Computed values

Hf2AlC (R3m) / HSE / unit cell volume (hexagonal axes) 199.5 Å³ / number of atoms in the cell 12 / volume per atom 16.63 Å³
Sc5O2 (C2/c) / r2SCAN+rVV10 / conventional cell volume 464.2 Å³ / number of formula units Z 4 / volume per atom 16.58 Å³
Ni3InAs (P-6m2) / r²SCAN / unit cell volume (Z = 1) 70.30 Å³
Mg5Cd24SnSe30 (C2) / HSEsol / conventional cell volume 3340 Å³ / number of atoms in the cell 120
V12P7 (P-6) / r²SCAN / unit-cell volume (19 atoms) 239.2 Å³
La3B2 (Cmmm) / r²SCAN / unit cell volume (Z = 2) 249.1 Å³
MnPd3O6 (Cmmm) / r2SCAN+U / volume of the unit cell 223.4 Å³ / number of atoms in the cell 20
GeSnO3 (R3m) / DFT-LDA / unit cell volume (hexagonal axes, Z = 3) 196.8 Å³